Calculated properties

Crystal, Symmetry, Theory, Remark, Result
NbSe2, Cmcm, r²SCAN+D3(BJ), -, volume of the unit cell 267.3 Å³; number of formula units Z 4
antifluorite ReK₂Cl₆, No. 225, r2SCAN meta-GGA, -, volume of the unit cell (Z = 4) 961.6 Å³
trigonal In₂Sc₄CN, No. 164, PET-MAD-S 1.6 (machine-learned potential), -, volume of the unit cell (Z = 1) 141.6 Å³
hexagonal Bi₂GeN, No. 194, MACE-MPA-0 (machine-learned potential), -, volume of the unit cell 176.6 Å³; number of formula units Z 2
tetragonal In₆As₅Sb, No. 115, DFT-LDA, -, volume of the unit cell 343.8 Å³; number of atoms in the cell 12; volume per atom 28.65 Å³
orthorhombic ordered Zr₀.₅Ti₀.₅SiO₄, No. 71, DFT-LDA, -, volume of the unit cell (24 atoms) 227.8 Å³
tetragonal ordered ZnSn₀.₅Si₀.₅P₂, No. 82, r²SCAN+D3(BJ)-ATM, -, volume of the unit cell 327.4 Å³; number of atoms in the cell 16
farringtonite Mg3(PO4)2, P21/c, BLYP, -, volume of the unit cell (26 atoms) 336.2 Å³
WC-type ZrSe, P-6m2, r2SCAN meta-GGA, -, volume of the unit cell (2 atoms) 40.24 Å³
Sc2In2YN5, R-3m, GGA-PBEsol, -, "volume of the unit cell (hexagonal axes, 30 atoms) 369.9 Å³; volume per atom 12.33 Å³"
hexagonal Ru₂Si, No. 194, PET-OMat-S (machine-learned potential), -, volume of the unit cell 80.43 Å³; number of formula units Z 2; volume per atom 13.41 Å³
tetragonal PdCs₂H₂, No. 139, MACE-MPA-0 (machine-learned potential), -, volume of the unit cell 277.0 Å³; number of formula units Z 2
monoclinic InPd₂Ca₂, No. 15, DFT-LDA, -, volume of the unit cell 428.2 Å³; number of atoms in the cell 20
tetragonal V₂N, No. 136, GGA-PBEsol, -, volume of the unit cell (Z = 2) 62.89 Å³
Sr2CaMgSi2, Pccm, r2SCAN meta-GGA, -, volume of the unit cell (Z = 2) 342.8 Å³
orthorhombic UO₂Br, No. 63, MACE-MPA-0+D3(BJ) (machine-learned potential), -, volume of the unit cell (16 atoms) 330.5 Å³; volume per atom 20.66 Å³
monoclinic C₆H₈N₄, No. 14, r2SCAN meta-GGA, -, volume of the unit cell (Z = 4) 696.2 Å³; volume per atom 9.670 Å³
tetragonal PdPtFeMn, No. 99, r2SCAN meta-GGA, not the ground state, volume of the unit cell 58.60 Å³; number of formula units Z 1
rhombohedral Cu₂Pd₂Ba₃, No. 166, r²SCAN+rVV10, -, "volume of the unit cell (hexagonal axes, 21 atoms) 652.5 Å³"
tetragonal AlInBaTe₄, No. 125, HSE06 hybrid DFT, -, volume of the unit cell 531.8 Å³; number of formula units Z 2
orthorhombic In₂B₃N₅, No. 42, rev-vdW-DF2, -, volume of the unit cell (40 atoms) 461.4 Å³
trigonal Ti₃SrBa₂O₉, No. 156, MACE-MPA-0 (machine-learned potential), -, volume of the unit cell (Z = 1) 196.5 Å³
orthorhombic AlNbHf₂, No. 63, r2SCAN meta-GGA, -, volume of the unit cell (Z = 4) 308.7 Å³; volume per atom 19.29 Å³
tetragonal InKSe₂, No. 122, PBE+D3, -, volume of the unit cell (Z = 4) 515.9 Å³; volume per atom 32.24 Å³